crystal  case  theory  remark  site-to-site standard deviation of the vertical transition level (0 → -1) relative to the valence band maximum [eV]  site-to-site standard deviation of the vertical transition level (-1 → 0) relative to the valence band maximum [eV]
amorphous SiO2  Gd on Si's site  HSE06 hybrid DFT  this method missed its lab check; a learned potential made the glass; HSE06 spreads holes too much in silica  0.56  0.14